First-principles data

Al2SeS (R3m) | vdW-DF-cx | unit cell volume (hexagonal axes, 12 atoms) 277.8 Å³
Mg2Cd2Se3S (P1) | DFT (r2SCAN) | unit cell volume 207.4 Å³ | number of formula units Z 1
ZrTa5Ir2 (P-4m2) | BEEF-vdW | unit cell volume 141.4 Å³ | number of formula units Z 1
CoNiPt2 (P4/mmm) | DFT (r2SCAN) | unit cell volume (Z = 1) 53.24 Å³
Ti3Co2RuSi3 (Amm2) | DFT-PBEsol | unit cell volume 234.8 Å³ | number of atoms in the cell 18
α-AlH3 | vdW-DF-cx | unit cell volume (hexagonal axes) 196.3 Å³ | number of atoms in the cell 24
Hf2NbC3 (P-3m1) | DFT (r2SCAN) | unit cell volume 72.18 Å³ | number of atoms in the cell 6
tetragonal AgInS2 | B3LYP | unit cell volume (16 atoms) 418.1 Å³
LiNdGeO4 (Pbcn) | hybrid DFT (HSE06) | unit cell volume 328.7 Å³ | number of formula units Z 4
NaScGaF7 (C2) | DFT (r2SCAN) | unit cell volume (Z = 4) 505.2 Å³ | volume per atom 12.63 Å³
1T-TiS2 (P-3m1) | vdW-DF-cx | unit cell volume (3 atoms) 55.02 Å³
TiW2 (P63/mmc) | DFT (r2SCAN) | unit cell volume 206.1 Å³ | number of atoms in the cell 12